DFT-PBE predicts that LaAuTe (space group P63/mmc) has a magnetic moment of 0.00 μB/formula unit.